{"formula": "La3Rh2Ge4 (lanthanum rhodium germanide)", "sg": "C2/m", "xc": "r2SCAN", "E_above_hull [meV per atom]": 32, "cohesion energy [eV atom⁻¹]": 5.19, "total DOS at the Fermi energy [per eV per atom]": 0.60, "bare Sommerfeld coefficient [mJ/(mol K²)]": 12.87, "D_calc [g cm⁻³]": 7.36}
{"formula": "Pd-Ga-Al compound Pd6GaAl", "sg": "Cmmm", "xc": "r2SCAN", "E_above_hull [meV per atom]": 15, "cohesion energy [eV atom⁻¹]": 4.44, "total DOS at the Fermi energy [per eV per atom]": 0.42, "bare Sommerfeld coefficient [mJ/(mol K²)]": 7.84, "D_calc [g cm⁻³]": 10.4}